DFT results

1. monoclinic SnZrSSe<sub>3</sub> in Cm, #8: PBE+D3(BJ) unit cell volume 295.2 Å³, number of formula units Z 2, volume per atom 24.60 Å³